At the r2SCAN shifted to the HSE06 gap level, WTe3O12 (P2, #3) shows a refractive index at long wavelengths of 2.00, an electronic permittivity of 4.01, a refractive index at 589 nm of 2.06, a birefringence at long wavelengths of 0.079, a birefringence at 589 nm of 0.084 and a Abbe number of 25.
According to r2SCAN+rVV10 shifted to the HSE06 gap, K2NaCdCl5 (Cmc2_1, #36) has a refractive index at long wavelengths of 1.65, an electronic permittivity of 2.73, a refractive index at 589 nm of 1.68, a birefringence at long wavelengths of 0.021, a birefringence at 589 nm of 0.022 and a Abbe number of 42.
At the r2SCAN+rVV10 shifted to the HSE06 gap level, CuBe2GaTe4 (I-42m, #121) shows a refractive index at long wavelengths of 2.85, an electronic permittivity of 8.10, a refractive index at 589 nm of 3.19, a birefringence at long wavelengths of 0.003, a birefringence at 589 nm of 0.043 and an onset of direct absorption at 1 per μm of 2.36 eV.
According to r2SCAN shifted to the HSE06 gap, Cs2Li2TiO4 (P-1) has a refractive index at long wavelengths of 1.79, an electronic permittivity of 3.20, a refractive index at 589 nm of 1.82, a birefringence at long wavelengths of 0.040, a birefringence at 589 nm of 0.043 and a Abbe number of 39.